{"formula": "Rh2IrGe4", "sg": "C2/m", "xc": "DFT (r2SCAN)", "stiffness coefficient c46 [GPa]": -0.8}
{"formula": "Cs2Tl2PtO6", "sg": "C2/m", "xc": "DFT (r2SCAN)", "closest Pt–O contact distance [Å]": 2.02, "closest Tl–O contact distance [Å]": 2.33, "closest Cs–O contact distance [Å]": 2.97}
{"formula": "K2Na2AcO4", "sg": "C2/m", "xc": "hybrid DFT (HSE06)", "calculated minimum direct band gap [eV]": 0.72}
{"formula": "Ca2Ag3TaO6", "sg": "C2/m", "xc": "DFT (r2SCAN)", "Ag RMS displacement per axis at 0 K [Å]": 0.047, "Ca RMS displacement per axis at 0 K [Å]": 0.048, "Ta RMS displacement per axis at 0 K [Å]": 0.029, "O RMS displacement per axis at 0 K [Å]": 0.055}
{"formula": "CaAgF3", "sg": "Pnma", "xc": "DFT (r2SCAN)", "Ag RMS displacement per axis at 298 K [Å]": 0.146, "Ca RMS displacement per axis at 298 K [Å]": 0.106, "F RMS displacement per axis at 298 K [Å]": 0.165}
{"formula": "K2Ti2O5", "sg": "C2/m", "xc": "DFT (r2SCAN)", "density ρ [g/cm3]": 3.01, "formation energy ΔE_cp relative to the most competing phases [meV per atom]": 0, "cohesive energy of the solid [eV per atom]": 5.72}
{"formula": "Y2OS2", "sg": "P2_1/c", "xc": "DFT (r2SCAN)", "max. polar LO freq. [cm^-1]": 502}
{"formula": "CaPd5As2(110)", "sg": "Immm", "xc": "DFT (r2SCAN)", "E_surf [J m-2]": 0.96}
{"formula": "Ba2LaInSe5", "sg": "Cmc2_1", "xc": "r²SCAN+rVV10", "stiffness coefficient c11 [GPa]": 85.7, "stiffness coefficient c12 [GPa]": 25.0, "stiffness coefficient c13 [GPa]": 31.7, "stiffness coefficient c22 [GPa]": 47.6, "stiffness coefficient c23 [GPa]": 27.3, "stiffness coefficient c33 [GPa]": 53.8}
{"formula": "MgV4O8", "sg": "Imm2", "xc": "hybrid DFT (HSE06)", "mean atomic volume [A^3/atom]": 11.2}
{"formula": "Lu2BiGaS6", "sg": "P2_1/m", "xc": "r²SCAN+rVV10", "energy above the hull (EAH) [meV per atom]": 14, "cohesive energy of the solid [eV per atom]": 4.79, "density ρ [g/cm3]": 5.65, "ΔE_f with SOC [eV per atom]": -1.439}
{"formula": "SrAlSiN3", "sg": "Cc", "xc": "r²SCAN+U ΔSCF, scaled to measurement", "estimated position of the lowest-energy 4f–5d absorption of trivalent cerium [eV]": 2.86}
{"formula": "CrO", "sg": "Cccm", "xc": "r²SCAN+U", "bulk modulus K [GPa]": 151}
{"formula": "Ni4SnSiO8", "sg": "F-43m", "xc": "LDA+U", "largest on-site spin moment [μ_B]": 1.739}
{"formula": "Ag2CdSiSe2S2", "sg": "Fmm2", "xc": "DFT (r2SCAN)", "averaged Ag self-IFC [N/m]": 47, "averaged Cd self-IFC [N/m]": 78, "averaged Si self-IFC [N/m]": 249, "averaged Se self-IFC [N/m]": 133, "averaged S self-IFC [N/m]": 143}
{"formula": "C8HCsN4O2", "sg": "P-1", "case": "p-type conduction", "xc": "HSE06 with spin–orbit coupling", "S (600 K, doping 1e+18 cm⁻³) [μV K⁻¹]": 741, "S (600 K, doping 1e+19 cm⁻³) [μV K⁻¹]": 543, "S (600 K, doping 1e+20 cm⁻³) [μV K⁻¹]": 344, "S (600 K, doping 1e+21 cm⁻³) [μV K⁻¹]": 146}
{"formula": "C14 YMg2", "sg": "P6_3/mmc", "xc": "DFT (r2SCAN)", "mean atoms-in-molecules (AIM) basin volume for Y [Å^3]": 23.6, "mean atoms-in-molecules (AIM) basin volume for Mg [Å^3]": 25.4}
{"formula": "Ta5TiCN5", "sg": "P3m1", "xc": "SevenNet-0 (machine-learned potential)", "wavenumber of the lowest-lying optical phonon at the Brillouin zone centre (negative if imaginary) [cm^-1]": 48.67}
{"formula": "Na3IF2", "sg": "P-3m1", "xc": "B1WC", "wavenumber of the lowest-lying optical phonon at the Brillouin zone centre (negative if imaginary) [cm^-1]": 65.94}
{"formula": "MnRhPtGa", "sg": "F-43m", "xc": "DFT (r2SCAN)", "mean atomic volume [A^3/atom]": 14.2}
{"formula": "Sc2Ti3TaN6", "sg": "C2/m", "xc": "DFT (r2SCAN)", "Im ε_inter at ħω = 0.5 eV": 156, "Im ε_inter at ħω = 0.75 eV": 57, "Im ε_inter at ħω = 1 eV": 19, "Im ε_inter at ħω = 1.25 eV": 9.2, "Im ε_inter at ħω = 1.5 eV": 5.5, "Im ε_inter at ħω = 2 eV": 2.7}
{"formula": "TlFeVSe3", "sg": "P2_1/m", "xc": "DFT (r2SCAN)", "energy above the hull (EAH) [meV per atom]": 0.0, "cohesive energy of the solid [eV per atom]": 3.86, "density ρ [g/cm3]": 6.45, "ΔE_f with SOC [eV per atom]": -0.666}
{"formula": "Ta2NbAsP2", "sg": "Amm2", "case": "-2% [001] uniaxial strain", "xc": "DFT-LDA", "calculated bandgap [eV]": 0.00}
{"formula": "KHgBr2Cl", "sg": "P2_1/m", "xc": "r²SCAN+rVV10", "effective mass of electrons in the layer plane [m_e]": 0.39, "density-of-states mass of conduction electrons [m_e]": 0.46, "300 K effective density of conduction-band states N_C [cm⁻³]": 7.8e+18, "energy distance from the lowest conduction band to the next [eV]": 0.54, "effective hole mass [m_e]": 2.4, "hole mass m_h along the layers [m_e]": 2.5}